Within r²SCAN shifted to the HSE06 gap, Gd2Si2O7 (space group P21/c) is found to have an onset of direct absorption at 1 per μm of 6.55 eV, a computed onset above band gap of 0.12 eV, an onset of direct absorption at 10 per μm of 7.52 eV, a direct absorption at 589 nm of 0.00 per μm and an efficiency of an ideal solar cell 0.5 μm thick by direct absorption of 0.0 %.

Within r²SCAN shifted to the HSE06 gap, CsCO (space group I4/mmm) is found to have an onset of direct absorption at 1 per μm of 4.42 eV, a computed onset above band gap of 0.76 eV, an onset of direct absorption at 10 per μm of 4.51 eV, a direct absorption at 589 nm of 0.00 per μm and an efficiency of an ideal solar cell 0.5 μm thick by direct absorption of 0.1 %.

BaNb2O6 (space group Pbam) was studied in r²SCAN shifted to the HSE06 gap, where its onset of direct absorption at 1 per μm equals 4.81 eV, its computed onset above band gap equals 0.73 eV, its onset of direct absorption at 10 per μm equals 4.92 eV, its direct absorption at 589 nm equals 0.00 per μm and its efficiency of an ideal solar cell 0.5 μm thick by direct absorption equals 0.0 %.

ZrTiSnO6 (space group P42nm) was studied in r²SCAN shifted to the HSE06 gap, where its onset of direct absorption at 1 per μm equals 4.47 eV, its computed onset above band gap equals 0.77 eV, its onset of direct absorption at 10 per μm equals 4.86 eV, its direct absorption at 589 nm equals 0.00 per μm and its efficiency of an ideal solar cell 0.5 μm thick by direct absorption equals 0.0 %.

Within r²SCAN+rVV10 shifted to the HSE06 gap, C₉H₈MnO₈ (space group P1̄) is found to have an onset of direct absorption at 1 per μm of 3.57 eV, a computed onset above band gap of 0.02 eV, an onset of direct absorption at 10 per μm of 3.60 eV, a direct absorption at 589 nm of 0.00 per μm and an efficiency of an ideal solar cell 0.5 μm thick by direct absorption of 1.0 %.

Cs₃SrMg₂Cl₉ (space group P3̄m1) was studied in r²SCAN+rVV10 shifted to the HSE06 gap, where its onset of direct absorption at 1 per μm equals 6.66 eV, its computed onset above band gap equals 0.30 eV, its onset of direct absorption at 10 per μm equals 7.44 eV, its direct absorption at 589 nm equals 0.00 per μm and its efficiency of an ideal solar cell 0.5 μm thick by direct absorption equals 0.0 %.

C₁₂H₃₀N₈O₆Pt (space group P1̄) was studied in r²SCAN+rVV10 shifted to the HSE06 gap, where its onset of direct absorption at 1 per μm equals 3.73 eV, its computed onset above band gap equals 0.12 eV, its onset of direct absorption at 10 per μm equals 3.74 eV, its direct absorption at 589 nm equals 0.00 per μm and its efficiency of an ideal solar cell 0.5 μm thick by direct absorption equals 0.4 %.

Within r²SCAN+rVV10 shifted to the HSE06 gap, C11H18N2O3S2 (space group P-1) is found to have an onset of direct absorption at 1 per μm of 4.14 eV, a computed onset above band gap of 0.02 eV, an onset of direct absorption at 10 per μm of 4.53 eV, a direct absorption at 589 nm of 0.00 per μm and an efficiency of an ideal solar cell 0.5 μm thick by direct absorption of 0.0 %.

Within r²SCAN shifted to the HSE06 gap, InAsO₄ (space group I4₁/a) is found to have an onset of direct absorption at 1 per μm of 3.49 eV, a computed onset above band gap of 0.07 eV, an onset of direct absorption at 10 per μm of 5.11 eV, a direct absorption at 589 nm of 0.00 per μm and an efficiency of an ideal solar cell 0.5 μm thick by direct absorption of 1.2 %.

Within r²SCAN+U shifted to the HSE06 gap, PbNiCr₂O₈ (space group P3̄m1) is found to have an onset of direct absorption at 1 per μm of 3.67 eV, a computed onset above band gap of 0.13 eV, an onset of direct absorption at 10 per μm of 3.84 eV, a direct absorption at 589 nm of 0.00 per μm and an efficiency of an ideal solar cell 0.5 μm thick by direct absorption of 0.6 %.

Within r²SCAN+rVV10 shifted to the HSE06 gap, K₄H₃Cl (space group Cmmm) is found to have an onset of direct absorption at 1 per μm of 4.77 eV, a computed onset above band gap of 0.02 eV, an onset of direct absorption at 10 per μm of 5.04 eV, a direct absorption at 589 nm of 0.00 per μm and an efficiency of an ideal solar cell 0.5 μm thick by direct absorption of 0.0 %.

Within r²SCAN shifted to the HSE06 gap, AgScF4 (space group P21/c) is found to have an onset of direct absorption at 1 per μm of 5.22 eV, a computed onset above band gap of 0.97 eV, an onset of direct absorption at 10 per μm of 5.95 eV, a direct absorption at 589 nm of 0.00 per μm and an efficiency of an ideal solar cell 0.5 μm thick by direct absorption of 0.0 %.

LaBiO2Se (space group P21/m) was studied in r²SCAN shifted to the HSE06 gap, where its onset of direct absorption at 1 per μm equals 3.51 eV, its computed onset above band gap equals 0.41 eV, its onset of direct absorption at 10 per μm equals 3.74 eV, its direct absorption at 589 nm equals 0.00 per μm and its efficiency of an ideal solar cell 0.5 μm thick by direct absorption equals 1.1 %.

CuSH (space group P21) was studied in r²SCAN+rVV10 shifted to the HSE06 gap, where its onset of direct absorption at 1 per μm equals 2.81 eV, its computed onset above band gap equals 0.05 eV, its onset of direct absorption at 10 per μm equals 3.84 eV, its direct absorption at 589 nm equals 0.00 per μm and its efficiency of an ideal solar cell 0.5 μm thick by direct absorption equals 6.4 %.

Within r²SCAN shifted to the HSE06 gap, K₂RuO₃(OH)₂ (space group P2₁2₁2₁) is found to have an onset of direct absorption at 1 per μm of 3.08 eV, a computed onset above band gap of 0.04 eV, an onset of direct absorption at 10 per μm of 4.22 eV, a direct absorption at 589 nm of 0.00 per μm and an efficiency of an ideal solar cell 0.5 μm thick by direct absorption of 1.8 %.

Within r²SCAN shifted to the HSE06 gap, RbNaTeO₄ (space group P6₃) is found to have an onset of direct absorption at 1 per μm of 5.15 eV, a computed onset above band gap of 0.50 eV, an onset of direct absorption at 10 per μm of 5.39 eV, a direct absorption at 589 nm of 0.00 per μm and an efficiency of an ideal solar cell 0.5 μm thick by direct absorption of 0.0 %.

Within r²SCAN shifted to the HSE06 gap, Rb₄CuHg₃F₁₂ (space group I4/mmm) is found to have an onset of direct absorption at 1 per μm of 2.99 eV, a computed onset above band gap of 0.23 eV, an onset of direct absorption at 10 per μm of 5.17 eV, a direct absorption at 589 nm of 0.00 per μm and an efficiency of an ideal solar cell 0.5 μm thick by direct absorption of 4.2 %.

Within r²SCAN+U shifted to the HSE06 gap, Na2ZnNiF6 (space group P21/c) is found to have an onset of direct absorption at 1 per μm of 6.62 eV, a computed onset above band gap of 0.41 eV, an onset of direct absorption at 10 per μm of 7.51 eV, a direct absorption at 589 nm of 0.00 per μm and an efficiency of an ideal solar cell 0.5 μm thick by direct absorption of 0.0 %.

NaAlP₂S₆ (space group Fdd2) was studied in r²SCAN shifted to the HSE06 gap, where its onset of direct absorption at 1 per μm equals 4.20 eV, its computed onset above band gap equals 0.49 eV, its onset of direct absorption at 10 per μm equals 4.63 eV, its direct absorption at 589 nm equals 0.00 per μm and its efficiency of an ideal solar cell 0.5 μm thick by direct absorption equals 0.0 %.

CsCrTiF₆ (space group C2) was studied in r²SCAN+U shifted to the HSE06 gap, where its onset of direct absorption at 1 per μm equals 2.99 eV, its computed onset above band gap equals 0.02 eV, its onset of direct absorption at 10 per μm equals 3.16 eV, its direct absorption at 589 nm equals 0.00 per μm and its efficiency of an ideal solar cell 0.5 μm thick by direct absorption equals 3.8 %.

Within r²SCAN+rVV10 shifted to the HSE06 gap, ordered Cs₁.₅K₀.₅WS₄ (space group P3̄m1) is found to have an onset of direct absorption at 1 per μm of 3.20 eV, a computed onset above band gap of 0.18 eV, an onset of direct absorption at 10 per μm of 3.26 eV, a direct absorption at 589 nm of 0.00 per μm and an efficiency of an ideal solar cell 0.5 μm thick by direct absorption of 2.8 %.

RbScW₂O₈ (space group P3̄m1) was studied in r²SCAN shifted to the HSE06 gap, where its onset of direct absorption at 1 per μm equals 5.90 eV, its computed onset above band gap equals 0.14 eV, its onset of direct absorption at 10 per μm equals 6.16 eV, its direct absorption at 589 nm equals 0.00 per μm and its efficiency of an ideal solar cell 0.5 μm thick by direct absorption equals 0.0 %.

CuTa₂F₁₂ (space group P1̄) was studied in r²SCAN+rVV10 shifted to the HSE06 gap, where its onset of direct absorption at 1 per μm equals 7.62 eV, its computed onset above band gap equals 2.64 eV, its onset of direct absorption at 10 per μm equals 8.14 eV, its direct absorption at 589 nm equals 0.00 per μm and its efficiency of an ideal solar cell 0.5 μm thick by direct absorption equals 0.0 %.

C13H8Cl2O (space group C2/c) was studied in r²SCAN+rVV10 shifted to the HSE06 gap, where its onset of direct absorption at 1 per μm equals 3.81 eV, its computed onset above band gap equals 0.06 eV, its onset of direct absorption at 10 per μm equals 4.07 eV, its direct absorption at 589 nm equals 0.00 per μm and its efficiency of an ideal solar cell 0.5 μm thick by direct absorption equals 0.3 %.

Within r²SCAN+rVV10 shifted to the HSE06 gap, CuInCl₄ (space group I4̄) is found to have an onset of direct absorption at 1 per μm of 2.93 eV, a computed onset above band gap of 0.04 eV, an onset of direct absorption at 10 per μm of 3.77 eV, a direct absorption at 589 nm of 0.00 per μm and an efficiency of an ideal solar cell 0.5 μm thick by direct absorption of 5.2 %.

TcSO6F (space group P21/c) was studied in r²SCAN+rVV10 shifted to the HSE06 gap, where its onset of direct absorption at 1 per μm equals 4.43 eV, its computed onset above band gap equals 0.06 eV, its onset of direct absorption at 10 per μm equals 4.47 eV, its direct absorption at 589 nm equals 0.00 per μm and its efficiency of an ideal solar cell 0.5 μm thick by direct absorption equals 0.0 %.

Within r²SCAN+rVV10 shifted to the HSE06 gap, CuMgCl₄ (space group P2₁/c) is found to have an onset of direct absorption at 1 per μm of 2.89 eV, a computed onset above band gap of 0.04 eV, an onset of direct absorption at 10 per μm of 2.94 eV, a direct absorption at 589 nm of 0.00 per μm and an efficiency of an ideal solar cell 0.5 μm thick by direct absorption of 5.7 %.

Within r²SCAN shifted to the HSE06 gap, Fr₄TlF₅ (space group I4) is found to have an onset of direct absorption at 1 per μm of 5.82 eV, a computed onset above band gap of 0.18 eV, an onset of direct absorption at 10 per μm of 5.82 eV, a direct absorption at 589 nm of 0.00 per μm and an efficiency of an ideal solar cell 0.5 μm thick by direct absorption of 0.0 %.

Tl2U3O8(TeO3)2 (space group P-1) was studied in r²SCAN shifted to the HSE06 gap + spin-orbit coupling, where its onset of direct absorption at 1 per μm equals 3.59 eV, its computed onset above band gap equals 0.13 eV, its onset of direct absorption at 10 per μm equals 4.15 eV, its direct absorption at 589 nm equals 0.00 per μm and its efficiency of an ideal solar cell 0.5 μm thick by direct absorption equals 0.9 %.

Li₃Y₂AcS₆ (space group C2/m) was studied in r²SCAN shifted to the HSE06 gap, where its onset of direct absorption at 1 per μm equals 3.78 eV, its computed onset above band gap equals 0.73 eV, its onset of direct absorption at 10 per μm equals 3.98 eV, its direct absorption at 589 nm equals 0.00 per μm and its efficiency of an ideal solar cell 0.5 μm thick by direct absorption equals 0.4 %.

Sr₂Cu₂CoAlO₇ (space group Ima2) was studied in r²SCAN+U shifted to the HSE06 gap, where its onset of direct absorption at 1 per μm equals 3.31 eV, its computed onset above band gap equals 0.00 eV, its onset of direct absorption at 10 per μm equals 3.42 eV, its direct absorption at 589 nm equals 0.00 per μm and its efficiency of an ideal solar cell 0.5 μm thick by direct absorption equals 2.1 %.

Cs₄NpCl₇ (space group C2/m) was studied in r²SCAN+rVV10 shifted to the HSE06 gap, where its onset of direct absorption at 1 per μm equals 4.64 eV, its computed onset above band gap equals 0.87 eV, its onset of direct absorption at 10 per μm equals 4.85 eV, its direct absorption at 589 nm equals 0.00 per μm and its efficiency of an ideal solar cell 0.5 μm thick by direct absorption equals 0.0 %.